Calculated properties

Task: estimate the MEAM (force field) result for cubic Si7C (P-43m).
Answer: volume of the unit cell 140.7 Å³ and number of formula units Z 1

Task: estimate the r2SCAN+rVV10 result for trigonal Sb2B3N3Te2S (P321).
Answer: cell volume V (11 atoms) 218.4 Å³

Q: What does r2SCANh give for cubic FeBiSr2O6 (Fm-3m)?
A: The unit cell volume (40 atoms) is 526.8 Å³.

Task: estimate the PET-MAD-S 1.6 (machine-learned potential) result for hexagonal HfSiC2 (P6_3mc).
Answer: unit-cell volume 104.9 Å³, number of atoms in the cell 8 and volume per atom 13.11 Å³

Q: What does r2SCAN give for tetragonal Pd4Ca2GeP3 (P-4m2)?
A: The unit cell volume (10 atoms) is 175.0 Å³ and the volume per atom is 17.50 Å³.

Q: What does r2SCAN give for trigonal Cu2ScCaSi2 (P-3m1)?
A: The volume of the conventional unit cell (Z = 1) is 105.5 Å³ and the volume per atom is 17.58 Å³.

Q: What does Stillinger-Weber (force field) give for trigonal Cd2STe (P3m1)?
A: The unit cell volume is 116.5 Å³, the number of formula units Z is 1 and the volume per atom is 29.13 Å³.

Task: estimate the optB86b-vdW result for RbGaC2O6 (R-3).
Answer: volume of the unit cell (hexagonal axes) 381.7 Å³ and number of formula units Z 3